{"formula": "BaTaO3", "sg": "Pm-3m", "xc": "DFT (PBEsol)", "volume of the conventional unit cell [Å³]": 67.94, "number of formula units Z": 1}
{"formula": "CoPtB2", "sg": "Amm2", "xc": "HSE06 hybrid DFT", "volume of the conventional unit cell [Å³]": 72.58, "number of formula units Z": 2}
{"formula": "Cs2ZnGe3S8", "sg": "P21/c", "xc": "RPBE", "remark": "it relaxed far from the starting structure", "volume of the conventional unit cell (56 atoms) [Å³]": 1924, "volume per atom [Å³]": 34.36}
{"formula": "Rb2NaInCl4", "sg": "P2/m", "xc": "HSE06 hybrid DFT", "volume of the conventional unit cell [Å³]": 260.6, "number of formula units Z": 1}
{"formula": "Sr2Cu3O5", "sg": "Cmmm", "xc": "SevenNet-0 (machine-learned potential)", "volume of the conventional unit cell [Å³]": 271.2, "number of atoms in the cell": 20, "volume per atom [Å³]": 13.56}
{"formula": "Au2O", "sg": "Imma", "xc": "r2SCAN meta-GGA", "volume of the conventional unit cell (Z = 4) [Å³]": 209.7}
{"formula": "Nb5Ga", "sg": "Cmmm", "xc": "HSE06 hybrid DFT", "volume of the conventional unit cell [Å³]": 207.9, "number of formula units Z": 2}
{"formula": "Fe4Pd5", "sg": "I4/mmm", "xc": "r2SCAN meta-GGA", "volume of the conventional unit cell (18 atoms) [Å³]": 250.2}
{"formula": "cubic perovskite LaAlO3", "xc": "SevenNet-0 (machine-learned potential)", "volume of the conventional unit cell (Z = 1) [Å³]": 55.36, "volume per atom [Å³]": 11.07}
{"formula": "Rb2BaCd2S4", "sg": "C2/m", "xc": "DFT (PBEsol)", "volume of the conventional unit cell (Z = 2) [Å³]": 535.6, "volume per atom [Å³]": 29.76}
{"formula": "ThTiAsH", "sg": "P4/nmm", "xc": "DFT (PBEsol)", "volume of the conventional unit cell (Z = 2) [Å³]": 133.9}
{"formula": "PdIn3Sn4", "sg": "I4/mmm", "xc": "r²SCAN+rVV10", "volume of the conventional unit cell (Z = 2) [Å³]": 384.8}
{"formula": "CaThF6", "sg": "Fm-3m", "xc": "r²SCAN+D3(BJ)", "volume of the conventional unit cell [Å³]": 720.7, "number of formula units Z": 4}
{"formula": "ScAlPAs", "sg": "Cm", "xc": "r2SCAN meta-GGA", "volume of the conventional unit cell (Z = 4) [Å³]": 335.1, "volume per atom [Å³]": 20.95}
{"formula": "ZrMn2 Laves phase", "xc": "DFT (PBEsol)", "volume of the conventional unit cell (Z = 4) [Å³]": 165.5}
{"formula": "NaHCl2", "sg": "Pnnm", "xc": "SevenNet-l3i5 (machine-learned potential)", "volume of the conventional unit cell (8 atoms) [Å³]": 171.5}